Computed values

PET-OMAD-S (machine-learned potential) predicts that La₂AgGa₃ (space group P3m1, no. 156) has a conventional cell volume (6 atoms) of 136.6 Å³.
r2SCAN predicts that Ni7Pt2B8 (space group C2/m) has a conventional cell volume (Z = 4) of 599.8 Å³.
PET-MAD-S 1.6 (machine-learned potential) gives WAlO4 (space group C2/m) a conventional cell volume (24 atoms) of 237.8 Å³ and a volume per atom of 9.909 Å³.
r2SCAN gives ordered Zr₀.₅Ti₀.₅Si₂ (space group P2/c, no. 13) a conventional cell volume of 184.1 Å³ and a number of atoms in the cell of 12.
r²SCAN+rVV10 predicts that VTe5 (space group Cmcm) has a conventional cell volume (24 atoms) of 758.9 Å³ and a volume per atom of 31.62 Å³.
PBEsol predicts that Na3Ba2SrAsSb2 (space group Amm2) has a conventional cell volume of 571.5 Å³ and a number of formula units Z of 2.
HSE06 predicts that Mg₅CdSb₄ (space group P3m1, no. 156) has a conventional cell volume of 262.0 Å³ and a number of formula units Z of 1.
PBEsol gives Cs2Tl2NiPdSe4 (space group Pmm2) a conventional cell volume (Z = 1) of 283.9 Å³ and a volume per atom of 28.39 Å³.